monoclinic Cs2Mg2S3 [No. 12]
functional: r2SCAN+rVV10
ρ_calc: 3.11 g/cm^3
ΔE vs. competing phases: 65 meV per atom
cohesive energy: 3.60 eV/atom

non-crystalline In32.6Si6.2O61.2
functional: r2SCAN+rVV10
remark: a learned potential made the glass
volumetric mass density: 6.228 g/cm^3
Young's modulus E: 103.665 GPa
⟨CN_cation⟩: 5.338
bond length (mean): 2.098 Å
formation energy: -1.992 eV/atom

Pb2ZrTiO6 [R3m]
functional: r2SCAN
ρ_calc: 7.97 g/cm^3
ΔE vs. competing phases: 31 meV per atom
cohesive energy: 5.92 eV/atom

HfTa2Mo3C6 [P4/mmm]
functional: r2SCAN
ρ_calc: 11.40 g/cm^3
mean nearest-neighbour distance: 2.202 Å
unit cell dimension a: 3.137 Å
lattice parameter c: 13.32 Å
average Mo-site bond length (6 nearest neighbors): 2.219 Å

CsTh2(PO4)3 [C2/c]
functional: r2SCAN
ρ_calc: 5.84 g/cm^3
ΔE vs. competing phases: -40 meV per atom
cohesive energy: 6.28 eV/atom
measured: CsTh2(PO4)3 (monoclinic, Cc): density = 6.014 g/cm³ (X-ray diffraction)

triclinic (H3O)Mn(HSO4)(O2)(SO4)·4H2O [No. 2]
functional: r2SCAN+U+rVV10
ρ_calc: 2.20 g/cm^3

orthorhombic ScZr2N3 [No. 71]
functional: r2SCAN
ρ_calc: 6.31 g/cm^3
ΔE vs. competing phases: 2 meV per atom
cohesive energy: 7.01 eV/atom
DOS(E_F): 0.26 per eV per atom

MnGaGe [I4/mmm]
functional: r2SCAN
ρ_calc: 6.90 g/cm^3

rhombohedral As2SeS2 [No. 166]
functional: optB86b-vdW
ρ_calc: 4.55 g/cm^3
ΔE vs. competing phases: 53 meV per atom

non-crystalline indium-germanium-tellurium (15 at.% In, 23 at.% Ge and 62 at.% Te)
functional: r2SCAN+rVV10
remark: a learned potential made the glass
density d: 5.58 g/cm^3

chalcopyrite LiGaTe2
functional: r2SCAN+rVV10
ρ_calc: 4.67 g/cm^3
ΔE vs. competing phases: -20 meV per atom
cohesive energy: 3.13 eV/atom

rhombohedral MgTiN2 [No. 166]
functional: SCAN
ρ_calc: 4.29 g/cm^3

non-crystalline In28.6Si7.2Sn2.3O61.9
functional: r2SCAN+rVV10
remark: a learned potential made the glass
density d: 6.15 g/cm^3

cubic Sr2RhPtZn6 [No. 225]
functional: r2SCAN
ρ_calc: 6.47 g/cm^3

monoclinic ZrTaV2Se6 [No. 11]
functional: r2SCAN+rVV10
ρ_calc: 6.59 g/cm^3
ΔE vs. competing phases: 61 meV per atom
cohesive energy: 5.18 eV/atom
DOS(E_F): 0.17 per eV per atom

ZnGa2TiO6 [Cm]
functional: r2SCAN
ρ_calc: 5.42 g/cm^3
ΔE vs. competing phases: 40 meV per atom
cohesive energy: 5.25 eV/atom

hexagonal Zr3O [No. 193]
functional: r2SCAN
ρ_calc: 6.56 g/cm^3
ΔE vs. competing phases: 79 meV per atom
cohesive energy: 6.42 eV/atom
DOS(E_F): 0.56 per eV per atom

monoclinic Mg6CrO7 [No. 12]
functional: r2SCAN
ρ_calc: 3.87 g/cm^3
ΔE vs. competing phases: 51 meV per atom
cohesive energy: 5.20 eV/atom

non-crystalline Y13Al9.3Zr8.5Hf6.3O63
functional: r2SCAN+rVV10
remark: a learned potential made the glass
volumetric mass density: 5.606 g/cm^3
Young's modulus E: 123.786 GPa
⟨CN_cation⟩: 5.982
bond length (mean): 2.131 Å
formation energy: -3.643 eV/atom

rhombohedral Ga2Al5N7 [No. 160]
functional: r2SCAN
ρ_calc: 4.128 g/cm^3
mean nearest-neighbour distance: 1.899 Å
unit cell dimension a: 3.116 Å
lattice parameter c: 53.45 Å
average N-site bond length (4 nearest neighbors): 1.909 Å

orthorhombic AgZn5C3 [No. 26], treated as non-magnetic
functional: r2SCAN
ρ_calc: 6.54 g/cm^3
cohesive energy: 3.66 eV/atom
DOS(E_F): 0.132 per eV per atom

tetragonal SrLaAlO4 [No. 107], treated as non-magnetic
functional: r2SCAN
ρ_calc: 5.94 g/cm^3
cohesive energy: 6.40 eV/atom
measured: SrLaAlO4 (tetragonal, I4/mmm): density = 5.93 g/cm³

monoclinic BaRhPtBi2 [No. 11]
functional: r2SCAN+rVV10
ρ_calc: 11.1 g/cm^3

monoclinic InGa2Se4 [No. 9]
functional: r2SCAN+rVV10
ρ_calc: 5.02 g/cm^3
ΔE vs. competing phases: 29 meV per atom
cohesive energy: 3.44 eV/atom

tetragonal LaRhPdBiAs [No. 129]
functional: r2SCAN
ρ_calc: 9.704 g/cm^3
mean nearest-neighbour distance: 2.732 Å
unit cell dimension a: 4.585 Å
lattice parameter c: 10.29 Å
average nearest-neighbor distance around Bi (CN = 5): 2.738 Å

tetragonal HgBeTe2 [No. 122]
functional: r2SCAN
ρ_calc: 6.85 g/cm^3
ΔE vs. competing phases: 19 meV per atom
cohesive energy: 2.51 eV/atom

trigonal GaSiO3 [No. 162]
functional: r2SCAN
ρ_calc: 4.22 g/cm^3
ΔE vs. competing phases: 234 meV per atom
cohesive energy: 5.49 eV/atom

cubic NaRuAlH6 [No. 216]
functional: r2SCAN
ρ_calc: 3.79 g/cm^3
cohesive energy: 2.93 eV/atom

MgGaAlTe4 [I-4]
functional: r2SCAN+rVV10
ρ_calc: 4.68 g/cm^3
ΔE vs. competing phases: 0 meV per atom
cohesive energy: 3.29 eV/atom

non-crystalline Ta15.8Bi9.5Ge3.9La3.6O67.1
functional: r2SCAN+rVV10
remark: a learned potential made the glass
volumetric mass density: 7.665 g/cm^3
Young's modulus E: 75.398 GPa
⟨CN_cation⟩: 5.770
bond length (mean): 2.138 Å
formation energy: -2.587 eV/atom

non-crystalline (Si0.9Ge0.1)O2
functional: r2SCAN+rVV10
remark: a learned potential made the glass
volumetric mass density: 2.357 g/cm^3
Young's modulus E: 67.332 GPa
⟨CN_cation⟩: 4.005
bond length (mean): 1.634 Å
formation energy: -2.842 eV/atom

orthorhombic Cr5Si [No. 65]
functional: r2SCAN
ρ_calc: 6.50 g/cm^3